DFT results

the I4mm BaSrTi$_{2}$O$_{6}$(110) [perovskite (100)]/Cmc2$_{1}$ SrBi$_{2}$Ta$_{2}$O$_{9}$(100) interface was studied in r2SCAN+rVV10, where its shortest nearest-neighbor distance across the interface equals 1.94 angstrom and its potential step due to the interface dipole equals -1.22 eV.